Calculated properties

When delafossite CuGaO$_2$ (space group R$\bar{3}$m) is calculated with r2SCAN meta-GGA, the temperature coefficient of the band gap at room temperature is -0.36 meV/K, the band gap ZPR is -246 meV, the E$_g$(300 K) − E$_g$(static lattice) is -307 meV, the temperature-induced bandgap shift from 0 K to 300 K is -61 meV and the isotropic average of the electronic dielectric tensor is 5.50.
When Cu$_2$RhAl$_3$ (space group Cmmm) is calculated with HSE06 hybrid DFT, the calculated E$_g$ is 0.00 eV.
When holes in BaMgBiF (space group P4/nmm) is calculated with HSE06+SOC, the Seebeck coefficient S at room temperature and doping concentration 1e+18 cm⁻³ is 451 μV K⁻¹, the Seebeck coefficient S at room temperature and doping concentration 1e+19 cm⁻³ is 253 μV K⁻¹, the Seebeck coefficient S at room temperature and doping concentration 1e+20 cm⁻³ is 73 μV K⁻¹ and the Seebeck coefficient S at room temperature and doping concentration 1e+21 cm⁻³ is 39 μV K⁻¹.
We ran r²SCAN+rVV10 on Sr6RhPt (space group Amm2) and found that its colour parameter L* is 77, its a* value is 0.00, its yellowness (b*) is 6 and its C*$_{ab}$ is 6.
When Ce$_3$PdPt$_2$InSn$_2$ (space group Amm2) is calculated with r2SCAN meta-GGA, the Ce 5d electron count per atom (filled states) is 2.2, the mean energy of the filled cerium 5d states measured from the Fermi level is -2.65 eV, the Ce 4f electron count per atom (filled states) is 1.2, the mean energy of the filled cerium 4f states measured from the Fermi level is -0.26 eV, the Pd 4d electron count per atom (filled states) is 9.2 and the mean energy of the filled palladium 4d states measured from the Fermi level is -3.54 eV.
We ran r2SCAN meta-GGA on Au$_8$Zn$_3$Ga$_2$ (space group Cmmm) and found that its formation energy per atom is -0.14 eV/atom.
When the interface of In$_{0.125}$Al$_{0.375}$Ga$_{0.5}$N with GaN on GaN(10$\bar{1}$0) is calculated with HSE06+SOC, the calculated bandgap of In$_{0.125}$Al$_{0.375}$Ga$_{0.5}$N is 3.269 eV and the calculated bandgap of GaN is 3.222 eV.
We ran r2SCAN meta-GGA on Bi$_3$O$_4$F (space group R$\bar{3}$m) and found that its hull distance is 32 meV atom⁻¹, its cohesive energy is 3.89 eV/atom, its theoretical density is 9.37 g/cm3 and its formation energy E$_f$ calculated with spin–orbit coupling (SOC) is -1.321 eV/atom.
We ran r²SCAN+rVV10 with HSE06 band edges on YVO$_4$(100) [I4$_1$/amd] contacted by Pd(111) [Fm$\bar{3}$m] (remark: this method failed a lab check: a barrier's change between two metals on one substrate) and found that its n-type SBH is 0.776 eV and its p-type SBH is 3.68 eV.
We ran HSE06 hybrid DFT on the Ag$_\text{Zn}$-Va$_\text{O}$ associate in wurtzite ZnO and found that its E$_b$ for p-type limit, E$_F$ = E$_v$ (energy cost of separating the pair) is 0.58 eV, its E$_b$ for E$_F$ = E$_v$ + E$_g$/2 (energy cost of separating the pair) is 1.75 eV, its E$_b$ for n-type limit, E$_F$ = E$_c$ (energy cost of separating the pair) is 1.73 eV and its E$_b$ for neutral pair from neutral constituents (energy cost of separating the pair) is 2.21 eV.
When Y$_2$AlB$_2$ (space group Cmmm) is calculated with r2SCAN meta-GGA, the bulk modulus is 100 GPa.
When Sc6Ir2Ga (space group Immm) is calculated with r2SCAN meta-GGA, the formation energy per atom is -0.71 eV/atom.
When Ti$_2$CoAl$_3$ (space group P6$_3$/mmc) is calculated with GGA-PBEsol, the DOS within ~0.4 eV of E$_F$ is 0.972 states/eV per atom, the spin polarization near E$_F$ is 2.02 % and the largest local magnetic moment (spin contribution) is 0.474 μ_B.
We ran PET-OMat-S (machine-learned potential) on MgZrPdIn (space group F$\bar{4}$3m) and found that its isotropic shear modulus μ (Hill approximation) is 28.22 GPa, its Hill-averaged Young's modulus is 76.83 GPa, its stiffness matrix element C11 is 109.2 GPa, its stiffness matrix element C12 is 84.02 GPa, its stiffness matrix element C44 is 48.05 GPa and its Poisson's ratio ν$_H$ in the Hill approximation is 0.361.
We ran r2SCAN meta-GGA on Zr$_2$CBi (space group R3m) and found that its ρλ along the worst axis is 41.1 ×10⁻¹⁶ Ω m².
We ran SevenNet-0 (machine-learned potential) on InAl$_2$NP$_2$ (space group Cm) and found that its lowest optical phonon frequency at Γ (imaginary shown as negative) is 80.35 1/cm.